Ca3Hg2As2P2 in Cm, monoclinic / r2SCAN meta-GGA / volume of the unit cell (Z = 2): 417.0 Å³ / volume per atom: 23.17 Å³
MgSn2HgSe4 in P2/m, monoclinic / DFT (PBEsol) / volume of the unit cell: 192.6 Å³ / number of atoms in the cell: 8
Ti4SnC2Se in P-6m2 / PET-OMAD-S (machine-learned potential) / volume of the unit cell: 110.4 Å³ / number of atoms in the cell: 8 / volume per atom: 13.79 Å³
CuTiO2 in R-3m, rhombohedral / CHGNet 0.3.0 (machine-learned potential) / volume of the unit cell (hexagonal axes): 139.1 Å³ / number of atoms in the cell: 12
AgSbF4 in Pmn21, orthorhombic / DFT (PBEsol) / volume of the unit cell (Z = 2): 164.8 Å³
Co6BSi2 in P-62m, hexagonal / SevenNet-0 (machine-learned potential) (remark: doubtful: it relaxed to a cell whose proportions differ from the given one's by over 8%) / volume of the unit cell: 92.12 Å³ / number of atoms in the cell: 9 / volume per atom: 10.24 Å³
SmRh2 in Fd-3m / revPBE+D3 / volume of the unit cell (24 atoms): 421.0 Å³
Os5Cu2Zn2H in P-3m1, trigonal / r2SCAN meta-GGA / volume of the unit cell: 256.4 Å³ / number of atoms in the cell: 20
NaO in P63/mmc / DFT (PBE) / volume of the unit cell (4 atoms): 67.06 Å³
L12 PtPd3 / PET-OMat-S (machine-learned potential) / volume of the unit cell (Z = 1): 61.30 Å³
CuAl3 in P4/mmm, tetragonal / r2SCAN+D4 / volume of the unit cell: 57.61 Å³ / number of atoms in the cell: 4
CaMg2Se2S in Imm2, orthorhombic / DFT (PBEsol) / volume of the unit cell (12 atoms): 252.6 Å³ / volume per atom: 21.05 Å³
CaCeBi2O6 in Pm, monoclinic / r2SCAN meta-GGA / volume of the unit cell (20 atoms): 354.6 Å³ / volume per atom: 17.73 Å³
Co6LiZnGa4 in I4/mmm, tetragonal / SevenNet-0 (machine-learned potential) / volume of the unit cell (Z = 2): 284.2 Å³ / volume per atom: 11.84 Å³
Y4N2Br5Cl in Cm / r2SCAN+D3(BJ)-ATM / volume of the unit cell: 596.8 Å³ / number of formula units Z: 2
tetragonal ZrH2 / r2SCAN meta-GGA / volume of the unit cell: 54.81 Å³ / number of atoms in the cell: 6 / volume per atom: 9.135 Å³
C14H14N4S6 in P-1 / HSE06+D3(BJ) / volume of the unit cell (Z = 1): 436.9 Å³
Ti4Fe in I4/m, tetragonal / EAM (force field) / volume of the unit cell (10 atoms): 161.6 Å³
FePd8Au3 in P-1, triclinic / r2SCAN meta-GGA / volume of the unit cell (Z = 1): 184.7 Å³
Fr2CsScF6 in I4/m, tetragonal / DFT (PBEsol) / volume of the unit cell: 440.7 Å³ / number of formula units Z: 2
NaGe3P3 in Pmc21 / HSE06+D3 / volume of the unit cell (14 atoms): 295.7 Å³ / volume per atom: 21.12 Å³
Y2ZrN3 in P-3m1, trigonal / r2SCAN meta-GGA / volume of the unit cell: 81.66 Å³ / number of formula units Z: 1
PbSi7 in P3m1 / r2SCAN meta-GGA / volume of the unit cell (8 atoms): 177.0 Å³
CeAgAsO in P4/nmm / r2SCAN meta-GGA / volume of the unit cell: 142.5 Å³ / number of atoms in the cell: 8